Simulation summary

Calculations on Sr3Ga4Al7 in C2/m with r2SCAN yield a modulus of rigidity (G) of 38.8 GPa, a Young's modulus E of 94.9 GPa, a Poisson ratio of 0.22, a mass per unit volume of 4.11 g/cm³, a bulk modulus −V(∂P/∂V) of 57.1 GPa and an elastic anisotropy (universal index) of 0.22.
Calculations on Sr-site Li (Li$_{\mathrm{Sr}}$) in SrZr(PO$_{4}$)$_{2}$ in P$\bar{1}$, triclinic with r²SCAN with HSE06 band edges (remark: further charges may be stable) yield a (0/−1) acceptor level above the valence band of 1.66 eV and a (0/−1) acceptor level below the conduction band of 4.44 eV.
Calculations on Zn$_{2}$PBr in I$\bar{4}$2d, tetragonal with the relaxation of a second structure type (r²SCAN) yield a DFT energy gap shift ΔE$_{g}$ (initial phase → α-NaFeO$_{2}$-type polymorph) of -2.33 eV and a ΔV/V$_{0}$ (original phase → α-NaFeO$_{2}$ type) of -17.8 %.
Calculations on CoRhAl6 in P31m with r2SCAN yield a modulus of rigidity (G) of 73 GPa and a Young's modulus E of 186 GPa.
With r2SCAN, we obtain for FePd$_{5}$Au$_{2}$ in I4/mmm, tetragonal a CIE L* of 83, an a* value of 1, a color parameter b* of 4 and a C* value in CIELAB color space of 4.
With r²SCAN+U and HSE06, we obtain for inverse weberite MnFeF$_{5}$·2H$_{2}$O a vibrational frequency with the highest IR intensity of 3640 cm-1, an intensity of the strongest IR band of 1809 km/mol, a total infrared intensity of 6782 km/mol and a highest LO frequency of the IR-active modes of 3679 cm-1.
Calculations on Sc6Ga2CO in Fm-3m with r2SCAN yield a number of electrons in occupied 3d states per Sc atom of 1.8, a barycentre of the filled part of the Sc 3d band referenced to the Fermi energy of -2.31 eV, a number of electrons in occupied 4s states per Ga atom of 1.3, a barycentre of the filled part of the Ga 4s band referenced to the Fermi energy of -6.65 eV, a number of electrons in occupied 4p states per Ga atom of 2.9 and a barycentre of the filled part of the Ga 4p band referenced to the Fermi energy of -2.07 eV.
With r2SCAN, we obtain for Ba2Ga2Al3 in C2/m a number of electrons in occupied 5p states per Ba atom of 6.0, a barycentre of the filled part of the Ba 5p band referenced to the Fermi energy of -13.69 eV, a number of electrons in occupied 4s states per Ga atom of 1.3, a barycentre of the filled part of the Ga 4s band referenced to the Fermi energy of -5.87 eV, a number of electrons in occupied 4p states per Ga atom of 2.5 and a barycentre of the filled part of the Ga 4p band referenced to the Fermi energy of -2.12 eV.